Calculated properties

AgHF₂ (silver bifluoride) (#166) by DFT-r2SCAN => unit cell volume (hexagonal axes) 167.9 Å³, number of atoms in the cell 12
SrCu₂O₂ (#141) by rigid-ion Morse (force field) (remark: doubtful: it relaxed to a cell whose proportions differ from the given one's by over 8%) => unit cell volume 273.3 Å³, number of atoms in the cell 20
RbScO2 (P63/mmc) by PET-MAD-S 1.6 (machine-learned potential) => unit-cell volume (8 atoms) 117.4 Å³
Cd₂Pt₃Si (#166) by DFT-r2SCAN => unit cell volume (hexagonal axes) 299.6 Å³, number of formula units Z 3, volume per atom 16.64 Å³
CsK3Si2As4 (Pmma) by r²SCAN+rVV10 => cell volume V (20 atoms) 668.4 Å³
Sr₂TiRuO₆ (#87) by DFT-PBEsol => conventional cell volume (Z = 2) 236.1 Å³
RuTaCN (#38) by HISS => unit-cell volume (16 atoms) 165.0 Å³, volume per atom 10.31 Å³
CaCdCu₄O₆ (#25) by DFT-PBEsol => conventional cell volume 142.4 Å³, number of atoms in the cell 12